First-principles data

Formula	Symmetry	Functional	Result
Cd3BeS4	P-43m	r²SCANh	conventional cell volume (Z = 1) 230.7 Å³
Na2NiH4	I4/mmm	r2SCAN	volume of the unit cell 134.4 Å³; number of formula units Z 2